GaInSeS (Pm, No. 6) by HSE06 => energy of mixing from InGaS2 and InGaSe2 in the P21/m structure 6.02 meV/atom